Within r2SCAN, RhMoNb2 (space group #123) is found to have a distance to the convex hull of 44 meV atom⁻¹, an E_coh per atom of 6.24 eV/atom, a DOS at the Fermi level of 0.79 per eV per atom, a bare linear specific-heat coefficient γb of 7.44 mJ/(mol K²) and a calculated density of 9.80 g cm⁻³.

PtCo2 (space group #12) was studied in r2SCAN, where its distance to the convex hull equals 47 meV atom⁻¹, its E_coh per atom equals 5.12 eV/atom, its DOS at the Fermi level equals 0.77 per eV per atom, its bare linear specific-heat coefficient γb equals 5.43 mJ/(mol K²), its calculated density equals 13.74 g cm⁻³ and its ΔHf (incl. SOC) equals -0.071 eV/atom.

Ni2NbSi2 (space group #139) was studied in r2SCAN, where its distance to the convex hull equals 44 meV atom⁻¹, its E_coh per atom equals 5.61 eV/atom, its DOS at the Fermi level equals 0.50 per eV per atom, its bare linear specific-heat coefficient γb equals 5.85 mJ/(mol K²) and its calculated density equals 6.94 g cm⁻³.

TaMgTeO6 (space group #163) was studied in r2SCAN, where its distance to the convex hull equals 220 meV atom⁻¹, its E_coh per atom equals 5.34 eV/atom, its DOS at the Fermi level equals 0.07 per eV per atom, its bare linear specific-heat coefficient γb equals 1.44 mJ/(mol K²), its calculated density equals 6.58 g cm⁻³ and its ΔHf (incl. SOC) equals -2.112 eV/atom.